Within r2SCAN+rVV10, tetragonal Ca₄GeSe₅ in I4, #79 is found to have a unit-cell volume of 508.2 Å³ and a number of formula units Z of 2.